First-principles data

Formula; Symmetry; Case; lab value; Functional; Result
Pd2AuSb; Fm-3m; -; -; DFT (r2SCAN); "E_hull 65 meV per atom; atomisation energy per atom 3.81 eV atom⁻¹; DOS at the Fermi level 0.31 per eV per atom; Sommerfeld constant without mass enhancement 2.92 mJ/(mol K²); D_calc 12.77 g/cc; ΔEf with SOC -0.259 eV atom⁻¹"
SrMg9Zn3; C2/m; -; -; DFT (r2SCAN); "E_hull 12 meV per atom; atomisation energy per atom 1.76 eV atom⁻¹; DOS at the Fermi level 0.36 per eV per atom; Sommerfeld constant without mass enhancement 11.2 mJ/(mol K²); D_calc 2.95 g/cc"
TiMnGaC; P63mc; -; -; PBEsol+DMFT; electronic specific heat coefficient 7.584 mJ/(mol K²)
VCr2Rh9; P4/mmm; -; -; DFT (r2SCAN); "E_hull 10 meV per atom; atomisation energy per atom 5.28 eV atom⁻¹; DOS at the Fermi level 0.97 per eV per atom; Sommerfeld constant without mass enhancement 27.5 mJ/(mol K²); D_calc 11.03 g/cc"
ZrPt7; I4/mmm; -; -; DFT (r2SCAN); "E_hull 29 meV per atom; atomisation energy per atom 6.25 eV atom⁻¹; DOS at the Fermi level 0.94 per eV per atom; Sommerfeld constant without mass enhancement 17.68 mJ/(mol K²); D_calc 19.11 g/cc; ΔEf with SOC -0.550 eV atom⁻¹"
delta-elemental chromium (Cr); -; -; Cr (bcc, Im-3m): Sommerfeld coefficient = 1.4 mJ/(mol K²); PBEsol+DMFT; electronic specific heat coefficient 1.525 mJ/(mol K²)
gamma-manganese tetraphosphide (MnP4); -; -; -; DFT (r2SCAN); "heat capacity at constant volume (50 K) 5.0 J/(mol K); heat capacity at constant volume (100 K) 29.5 J/(mol K); heat capacity at constant volume (200 K) 77.0 J/(mol K); heat capacity at constant volume (298 K) 98.5 J/(mol K); heat capacity at constant volume (600 K) 117.5 J/(mol K); heat capacity at constant volume (1000 K) 122.0 J/(mol K)"
half-Heusler ZrNiBi; -; -; -; PBEsol+DMFT at 600 K with a fixed double counting; "smaller of the magnetic-ion shares of the valence and conduction band edge states in DMFT, taken as 0 when no gap exists or a wide band sets it 0.00 %; electronic heat capacity coefficient by DMFT 4.8 mJ/(mol K²)"
Sc3Hf5N8; R-3m; -; -; DFT (r2SCAN); "E_hull 1 meV per atom; atomisation energy per atom 7.20 eV atom⁻¹; DOS at the Fermi level 0.23 per eV per atom; Sommerfeld constant without mass enhancement 8.8 mJ/(mol K²); D_calc 10.3 g/cc; ΔEf with SOC -2.058 eV atom⁻¹"
NaHg2F6; C2/m; -; -; r2SCAN+rVV10; "E_hull 108 meV per atom; atomisation energy per atom 2.62 eV atom⁻¹; DOS at the Fermi level 0.35 per eV per atom; Sommerfeld constant without mass enhancement 7.29 mJ/(mol K²); D_calc 6.21 g/cc; ΔEf with SOC -1.741 eV atom⁻¹"
MgLaNiSi2; I-4m2; -; -; PBEsol+DMFT; electronic specific heat coefficient 3.700 mJ/(mol K²)
MnTiGeO6; P42nm; -; -; r2SCAN+U; "vibrational entropy S_vib at T = 50 K 2.7 J/(mol K); vibrational entropy S_vib at T = 100 K 18.9 J/(mol K); vibrational entropy S_vib at T = 200 K 72.9 J/(mol K); vibrational entropy S_vib at T = 298 K 127.8 J/(mol K); vibrational entropy S_vib at T = 600 K 256.5 J/(mol K); vibrational entropy S_vib at T = 1000 K 364.5 J/(mol K)"
YZnSi; P-6m2; -; -; DFT (r2SCAN); "E_hull 0.0 meV per atom; atomisation energy per atom 4.14 eV atom⁻¹; DOS at the Fermi level 0.39 per eV per atom; Sommerfeld constant without mass enhancement 2.73 mJ/(mol K²); D_calc 5.15 g/cc"
KNa4Ag3F12; Im-3; -; -; DFT (r2SCAN); "E_hull 2 meV per atom; atomisation energy per atom 3.38 eV atom⁻¹; DOS at the Fermi level 0.76 per eV per atom; Sommerfeld constant without mass enhancement 36.0 mJ/(mol K²); D_calc 4.06 g/cc"
Pt7Ag5; Pmm2; -; -; DFT (r2SCAN); "E_hull 38 meV per atom; atomisation energy per atom 4.54 eV atom⁻¹; DOS at the Fermi level 0.71 per eV per atom; Sommerfeld constant without mass enhancement 20.0 mJ/(mol K²); D_calc 16.53 g/cc; ΔEf with SOC -0.020 eV atom⁻¹"
YAuGa5; P4/mmm; -; -; DFT (r2SCAN); "E_hull 93 meV per atom; atomisation energy per atom 3.45 eV atom⁻¹; DOS at the Fermi level 0.32 per eV per atom; Sommerfeld constant without mass enhancement 5.32 mJ/(mol K²); D_calc 7.83 g/cc; ΔEf with SOC -0.359 eV atom⁻¹"
Mo2GeC; P63/mmc; -; -; DFT (r2SCAN); "E_hull 96 meV per atom; atomisation energy per atom 5.75 eV atom⁻¹; DOS at the Fermi level 0.51 per eV per atom; Sommerfeld constant without mass enhancement 4.84 mJ/(mol K²); D_calc 8.65 g/cc"
Na2Li2B2O5; Cmcm; -; -; DFT (r2SCAN); "heat capacity at constant volume (50 K) 23 J/(mol K); heat capacity at constant volume (100 K) 73 J/(mol K); heat capacity at constant volume (200 K) 140 J/(mol K); heat capacity at constant volume (298 K) 179 J/(mol K); heat capacity at constant volume (600 K) 235 J/(mol K); heat capacity at constant volume (1000 K) 257 J/(mol K)"
Sc2Mn4Al3C3; C2/c; -; -; DFT (r2SCAN); "E_hull 11 meV per atom; atomisation energy per atom 4.95 eV atom⁻¹; DOS at the Fermi level 0.37 per eV per atom; Sommerfeld constant without mass enhancement 10.4 mJ/(mol K²); D_calc 4.72 g/cc"
Zn2MnAl3S8; R-3m; -; -; DFT (r2SCAN); "heat capacity at constant volume (50 K) 49 J/(mol K); heat capacity at constant volume (100 K) 150 J/(mol K); heat capacity at constant volume (200 K) 266 J/(mol K); heat capacity at constant volume (298 K) 307 J/(mol K); heat capacity at constant volume (600 K) 337 J/(mol K); heat capacity at constant volume (1000 K) 344 J/(mol K)"
Ti2VO4; Fdd2; -; -; PBEsol+DMFT; electronic specific heat coefficient 50.533 mJ/(mol K²)
YIn; Pnma; -; -; DFT (r2SCAN); "E_hull 37 meV per atom; atomisation energy per atom 3.84 eV atom⁻¹; DOS at the Fermi level 0.53 per eV per atom; Sommerfeld constant without mass enhancement 2.50 mJ/(mol K²); D_calc 6.26 g/cc"
NiAu3Sn6; P21/c; -; -; DFT (r2SCAN); "E_hull 62 meV per atom; atomisation energy per atom 3.52 eV atom⁻¹; DOS at the Fermi level 0.39 per eV per atom; Sommerfeld constant without mass enhancement 9.3 mJ/(mol K²); D_calc 10.09 g/cc; ΔEf with SOC -0.078 eV atom⁻¹"
Y3Ru2Au; P4/mmm; -; -; PBEsol+DMFT; electronic specific heat coefficient 8.844 mJ/(mol K²)
LaY3Ga4; P4/mmm; -; -; DFT (r2SCAN); "E_hull 115 meV per atom; atomisation energy per atom 4.09 eV atom⁻¹; DOS at the Fermi level 0.45 per eV per atom; Sommerfeld constant without mass enhancement 8.48 mJ/(mol K²); D_calc 5.98 g/cc"
Sc2Ti; C2/m; -; -; DFT (r2SCAN); "E_hull 64 meV per atom; atomisation energy per atom 4.18 eV atom⁻¹; DOS at the Fermi level 0.65 per eV per atom; Sommerfeld constant without mass enhancement 4.56 mJ/(mol K²); D_calc 3.41 g/cc"
BaCuAl; Pnma; -; -; DFT (r2SCAN); "E_hull 133 meV per atom; atomisation energy per atom 3.28 eV atom⁻¹; DOS at the Fermi level 0.18 per eV per atom; Sommerfeld constant without mass enhancement 1.23 mJ/(mol K²); D_calc 5.18 g/cc"
La5Te7; C2/m; -; -; r2SCAN+rVV10; "E_hull 42 meV per atom; atomisation energy per atom 5.06 eV atom⁻¹; DOS at the Fermi level 0.17 per eV per atom; Sommerfeld constant without mass enhancement 4.9 mJ/(mol K²); D_calc 6.02 g/cc; ΔEf with SOC -1.829 eV atom⁻¹"
NbMo4; I4/m; -; Nb0.2Mo0.8 (alloy, bcc, Im-3m): Sommerfeld coefficient = 1.49 mJ/(mol K²); PBEsol+DMFT; electronic specific heat coefficient 6.535 mJ/(mol K²)
Zr2CrMnCo2; Cmcm; (100) in-plane biaxial strain of -1.5%; -; PBEsol+DMFT; electronic specific heat coefficient 38.640 mJ/(mol K²)
ordered Mg0.5Cd0.5SnP2; I-4; -; -; DFT-PBEsol; "lowest optical-branch frequency at the BZ center (negative for an imaginary mode) 66.11 cm⁻¹; orientation-averaged linear thermal expansion coefficient αL(300 K) 3.924 ×10⁻⁶ K⁻¹; Grüneisen parameter at 300 K 0.494; heat capacity at constant pressure (300 K) 89.92 J/(mol K); entropy at 298.15 K 123.28 J/(mol K)"
Ti4FeCo3; P4/mmm; -; -; DFT (r2SCAN); "E_hull 0.0 meV per atom; atomisation energy per atom 5.07 eV atom⁻¹; DOS at the Fermi level 0.53 per eV per atom; Sommerfeld constant without mass enhancement 9.92 mJ/(mol K²); D_calc 6.62 g/cc"